{"compound": "Ta2TiMoSi4", "space_group": "Pmm2", "method": "PET-OMAD-S (machine-learned potential)", "conventional cell volume [Å³]": 120.1, "number of atoms in the cell": 8, "volume per atom [Å³]": 15.01}
{"compound": "Pt5InAl4", "space_group": "P4/mmm", "method": "MACE-MPA-0 (machine-learned potential)", "volume of the conventional unit cell [Å³]": 153.9, "number of formula units Z": 1}
{"compound": "Ga3NAs2", "space_group": "Imm2", "method": "SevenNet-0 (machine-learned potential)", "cell volume V (12 atoms) [Å³]": 233.1}
{"compound": "AgAl3In2Se8", "space_group": "P-4", "method": "PBEsol", "unit cell volume [Å³]": 359.0, "number of atoms in the cell": 14}
{"compound": "InAlPAs", "space_group": "P3m1", "method": "r2SCAN", "cell volume [Å³]": 291.3, "number of formula units Z": 3}
{"compound": "TlFeS2", "space_group": "I-42d", "method": "r2SCAN", "unit cell volume (Z = 4) [Å³]": 402.2}
{"compound": "Ta2MoPb", "space_group": "P4/nmm", "method": "r2SCAN", "unit cell volume [Å³]": 165.0, "number of formula units Z": 2}
{"compound": "Co7Ru", "space_group": "I4/mmm", "method": "r2SCAN", "unit cell volume (16 atoms) [Å³]": 183.6, "volume per atom [Å³]": 11.47}
{"compound": "In5NAs3Sb", "space_group": "R3m", "method": "PET-OMat-S (machine-learned potential)", "cell volume V (hexagonal axes, 30 atoms) [Å³]": 841.5}
{"compound": "NiCuAl2", "space_group": "P4/mmm", "method": "MACE-MPA-0 (machine-learned potential)", "volume of the conventional unit cell [Å³]": 49.94, "number of formula units Z": 1, "volume per atom [Å³]": 12.49}
{"compound": "Au2MnGeSe4", "space_group": "I-42m", "method": "r2SCAN", "cell volume V [Å³]": 403.0, "number of atoms in the cell": 16}
{"compound": "TiHfSb", "space_group": "I4/mmm", "method": "vdW-DF3-opt2", "cell volume [Å³]": 244.9, "number of atoms in the cell": 12}
{"compound": "HfNb2VC4", "space_group": "I4/mmm", "method": "r2SCAN", "volume of the conventional unit cell (Z = 2) [Å³]": 176.5}
{"compound": "La3IrSb", "space_group": "Pnma", "method": "r2SCAN+rVV10", "conventional cell volume [Å³]": 607.4, "number of atoms in the cell": 20, "volume per atom [Å³]": 30.37}
{"compound": "La2Pd", "space_group": "Pnma", "method": "mBEEF", "volume of the unit cell (Z = 4) [Å³]": 343.8}
{"compound": "YScPt2Sb2", "space_group": "P-4m2", "method": "LDA", "unit cell volume (6 atoms) [Å³]": 128.9}
{"compound": "La2GaGe2", "space_group": "Cmcm", "method": "LDA", "unit cell volume (20 atoms) [Å³]": 466.6}
{"compound": "HfCrN2", "space_group": "P-6m2", "method": "PET-OMat-S (machine-learned potential)", "cell volume V (Z = 1) [Å³]": 40.77, "volume per atom [Å³]": 10.19}
{"compound": "Au3Sn2Pb", "space_group": "R32", "method": "N12", "unit cell volume (hexagonal axes) [Å³]": 856.4, "number of formula units Z": 6}
{"compound": "C4H7N3O5S", "space_group": "Cc", "method": "r2SCAN+rVV10", "unit-cell volume (80 atoms) [Å³]": 739.2, "volume per atom [Å³]": 9.240}
{"compound": "L12 TaCo3", "method": "SevenNet-0 (machine-learned potential)", "conventional cell volume [Å³]": 48.27, "number of atoms in the cell": 4}
{"compound": "15R-ZnS", "method": "PET-OMat-S+D3(BJ) (machine-learned potential)", "unit cell volume (hexagonal axes) [Å³]": 584.0, "number of formula units Z": 15}
{"compound": "BaSrHfTiO6", "space_group": "P4/nmm", "method": "CHGNet 0.3.0 (machine-learned potential)", "unit cell volume [Å³]": 273.2, "number of atoms in the cell": 20}
{"compound": "Pd3Ag4", "space_group": "R-3m", "method": "r2SCAN", "volume of the unit cell (hexagonal axes) [Å³]": 338.5, "number of formula units Z": 3}